DFT-r2SCAN gives CaFe2O4-type Ga2CaO4 a rms displacement at 298 K (O, a) of 0.068 Å, a rms displacement at 298 K (O, b) of 0.065 Å and a rms displacement at 298 K (O, c) of 0.067 Å.

r2SCAN+rVV10 gives Pb2AgBr5 (C2/c) a rms displacement at 298 K (Ag, a) of 0.226 Å, a rms displacement at 298 K (Ag, b) of 0.195 Å, a rms displacement at 298 K (Ag, c) of 0.177 Å, a rms displacement at 298 K (Pb, a) of 0.205 Å, a rms displacement at 298 K (Pb, b) of 0.172 Å and a rms displacement at 298 K (Pb, c) of 0.160 Å.